Compound  Space group  Theory  Remark  Enthalpy of formation [eV atom⁻¹]  observed
LiCaC$_2$N  Pnma  r2SCAN+rVV10  -  -0.56  -
SbAs7  Pm  r2SCAN+rVV10  -  0.02  -
intermetallic Mg$_2$Ga  P$\bar{6}$2m  r²SCAN  -  -0.15  Mg2Ga (P-62c): formation enthalpy -27.2 kJ/mol, or -0.0941 eV/atom (derived from measured fusion and liquid mixing enthalpies, fusion and mixing calorimetry)
rhombohedral LaAlO3  R-3c  r2SCAN+rVV10  -  -3.69  formation enthalpy -3588 kJ/mol for La2Al2O6 (298 K)
Y2Mn3Ru  P63/mmc  r²SCAN  -  -0.20  -
Sr$_2$Mn$_2$SbAsF$_2$  P4mm  r²SCAN  -  -2.14  -
lithium strontium iodide (Li$_3$Sr$_2$I$_7$)  C2/m  r2SCAN+rVV10  -  -1.66  -
half-Heusler TiIrAs  -  r2SCAN+rVV10  -  -0.95  -
intermetallic NiRhAl$_2$  P4/mmm  PBEsol  -  -0.86  -
Na3BiCdO5  P-1  r²SCAN  -  -1.49  -
antiperovskite Ni$_3$CdN  -  r2SCAN+rVV10  -  -0.13  -
BaSiO3  Cmc21  PBE0  -  -3.10  BaSiO3 (P212121): formation enthalpy -1623.6 kJ/mol (298 K)
intermetallic AlNbRu$_2$  P4/mmm  PBEsol  -  -0.57  -
barium yttrium chloride (Ba$_2$YCl$_7$)  P2$_1$/c  r2SCAN+rVV10  -  -2.92  -
Li$_7$SbS$_6$  R3  r²SCAN  -  -1.15  -
InTi4N3  P63/mmc  PBEsol  -  -1.58  -
manganese cobalt antimonide (Mn$_4$CoSb$_4$)  P$\bar{6}$m2  r²SCAN  -  -0.17  -
tantalum palladium boride (TaPdB)  Cmcm  r²SCAN  -  -0.67  -
K$_2$HfTeO$_6$  Fm$\bar{3}$m  r2SCAN+rVV10  -  -2.36  -
hafnium titanium carbide (Hf$_2$TiC$_3$)  P$\bar{3}$m1  PBEsol  -  -0.94  -
ordered K$_{0.25}$Na$_{0.75}$InTe$_2$  P422  PBEsol+D3(BJ)  doubtful: it includes the strain energy of another functional's geometry  -0.58  -
NH$_4$Se$_2$Br$_3$  C2  r²SCAN  -  -0.36  -
LaBiO3  P21/c  r²SCAN  -  -2.47  -
intermetallic CaAl$_2$Ga$_2$  P$\bar{3}$m1  AM05  -  -0.15  -
EuThB$_4$C$_4$  P4/m  r²SCAN  -  -0.47  -
LiIr(SO$_4$)$_2$  C2/m  r²SCAN  -  -1.38  -
NaSO$_2$  P2/c  r2SCAN+rVV10  -  -1.57  formation enthalpy -294.5 kcal/mol for Na2S2O4, or -1.596 eV/atom (298 K)
Mn2Fe3Co  P4mm  r²SCAN  -  -0.05  -
tetragonal Fe$_3$B  I$\bar{4}$  r²SCAN  -  -0.14  -
intermetallic BaMg$_4$  I4/mmm  r²SCAN  -  0.03  -
sodium scandium oxide (NaScO$_2$)  C2/c  r2SCAN+rVV10  -  -3.13  -
Tm2AlB6  Pbam  r²SCAN  -  -0.64  -